Calculated properties

Crystal; Symmetry; Method; Result
V4Co2N; Fd-3m; r2SCAN; "magnetic moment at the Co site 1.23 μ_B; magnetic moment at the N site -0.04 μ_B"
monoclinic LiInWF6; C2/c, monoclinic; r²SCAN+U; magnetic moment at the W site 0.93 μ_B
NbVO4; I41md; r²SCAN+U; "magnetic moment at the Nb site 0.04 μ_B; magnetic moment at the V site 1.52 μ_B"
monoclinic Rb3Ba2US6; C2/m, monoclinic; r²SCAN+rVV10; magnetic moment at the U site 1.21 μ_B
orthorhombic K3WF8; Cmc21, orthorhombic; r²SCAN+U; magnetic moment at the W site 0.48 μ_B
rhombohedral LiPu3Cl8; R-3m, rhombohedral; r²SCAN+rVV10; magnetic moment at the Pu site 5.28 μ_B
trigonal NaMgCrCl6; P-31c, trigonal; r²SCAN+U; magnetic moment at the Cr site 2.75 μ_B
rhombohedral CsNpF6; R-3, rhombohedral; r²SCAN+U; magnetic moment at the Np site 1.78 μ_B
cubic Li4MnBr6F; F-43m, cubic; r²SCAN+U+rVV10; "magnetic moment at the Mn site 4.16 μ_B; magnetic moment at the Br site -0.05 μ_B"
tetragonal CaY2Ga2; P4/mbm, tetragonal; r2SCAN; "magnetic moment at the Ca site 0.09 μ_B; magnetic moment at the Y site 0.11 μ_B"
trigonal PdPtAu; P3m1, trigonal; r2SCAN; "magnetic moment at the Pd site 0.23 μ_B; magnetic moment at the Pt site 0.15 μ_B"
monoclinic Fe2Ni5Pt5; C2/m, monoclinic; r2SCAN; magnetic moment at the Fe site 3.32 μ_B
tetragonal EuCm(PO4)2; I-4m2, tetragonal; r2SCAN; local magnetic moment on Cm 6.45 μ_B